[r²SCAN] α-BBO: E_ST(h⁺) = 0.81 eV, energy of the self-trapped hole level above the valence band maximum = 2.15 eV
[r²SCAN] DySbO3 (Pnma, #62): E_ST(h⁺) = 0.23 eV, energy of the self-trapped hole level above the valence band maximum = 1.01 eV